Computed values

We ran r2SCAN on Fr2AsOCl4F (I4mm) and found that its calculated band gap is 2.3 eV. We ran r2SCAN on Li6HO(PO4) (F-43m) and found that its calculated band gap is 5.2 eV. We ran vdW-DF2 on LaAuZn3 (I4mm) (with the lattice vectors of SrAuZn3) and found that its calculated band gap is 0.0 eV. We ran r2SCANh on BaSrO2 (R-3m) and found that its calculated band gap is 3.8 eV. When RuPdPt6 (P4/mmm) is calculated with HSE06, the calculated band gap is 0.0 eV. When CuSiPS (R3m) (on the lattice of CuSiAsS) is calculated with PBEsol (remark: doubtful: the gap is so narrow that the bands may be crossed or inverted), the calculated band gap is 0.1 eV. When rock-salt InP (Fm-3m) (+1.6% uniaxial strain along [110]) is calculated with LDA, the calculated band gap is 0.0 eV. Experiment gives unstrained InP (phase not stated) a band gap of 1.42 eV (at low temperature). When K2ZnSnTe4 (I-42m) is calculated with DD-PBE0, the calculated band gap is 1.4 eV. We ran HSE06 on D-type erbium disilicate (remark: 4f levels left out) and found that its calculated band gap is 6.7 eV. We ran r2SCAN on RhSbSe (Pca2_1) and found that its calculated band gap is 0.8 eV. When V2MoCo9 (P-3m1) is calculated with WC, the calculated band gap is 0.0 eV. We ran WC on Ca4Te3O (Pm-3m) and found that its calculated band gap is 1.3 eV. We ran an optimally tuned hybrid with spin-orbit coupling on CuAlTeSe (Cc) and found that its calculated band gap is 2.3 eV. When GeSi3 (P-6m2) (-2% equibiaxial strain in (0001)) is calculated with HSE06, the calculated band gap is 0.9 eV. We ran r2SCAN on LaOSe (P2_1/c) and found that its calculated band gap is 1.0 eV. When C18H13Cl2NO2 (P-1) is calculated with HSE06, the calculated band gap is 3.6 eV. We ran HSE06 on Li2PdRhF8 (Cmmm) and found that its calculated band gap is 1.9 eV. We ran MS2 on U2S3OCl4 (R3m) and found that its calculated band gap is 0.8 eV. When MgZrIrAl (110) (F-43m) (6.8 Å thick) is calculated with HSE06, the calculated band gap is 0.0 eV. When tribarium tungstate (P1) is calculated with HSE06, the calculated band gap is 4.4 eV. When C8H8O3 (P-1) is calculated with r2SCAN+rVV10, the calculated band gap is 2.9 eV. We ran r2SCAN on Hf4C3N (R-3m) and found that its calculated band gap is 0.0 eV. When Mg2SnSiAs4 (I-4) is calculated with LDA, the calculated band gap is 0.9 eV. We ran HSE06 on Mg2NBr (Pna2_1) and found that its calculated band gap is 3.2 eV.